First-principles data

With r²SCAN+rVV10, we obtain for AlMgPO (P2, No. 3) a volume of the unit cell of 733.4 Å³ and a number of atoms in the cell of 48.